Calculations on GdPt (Pnma, #62) with r²SCAN yield a spin moment of gadolinium of 7.07 Bohr magnetons.